Simulation summary

DFT (r2SCAN) gives K3PuS6Sc2 in #12 an energy above hull of 12 meV/atom, a cohesive energy of 4.64 eV/atom and a density of 3.64 g/cm³.
r²SCAN shifted to the HSE06 gap predicts that As2LaO8Sc in #164 has a refractive index at long wavelengths of 1.78, an electronic permittivity of 3.16, a refractive index at 589 nm of 1.80, a birefringence at long wavelengths of 0.035, a birefringence at 589 nm of 0.035 and a Abbe number of 46.
DFT (r2SCAN) gives As3Ca5H in #193 an electron density of states mass of 3.1 m_e, an effective density of conduction states at 300 K of 1.3e+20 per cm³, a distance to the next conduction band of 0.00 eV, a hole mass of 0.24 m_e, a hole density of states mass of 0.24 m_e and an effective density of valence states at 300 K of 3e+18 per cm³.
DFT (r2SCAN) gives Nb substituting for Hf in HfSi2 in C2/c (1 in 10) a lattice constant a of 3.646 Å, a lattice constant b of 14.53 Å, a lattice constant c of 3.636 Å, a mean distance from the doped site to its 10 nearest neighbours of 2.752 Å and a change in volume per atom of -0.836 %.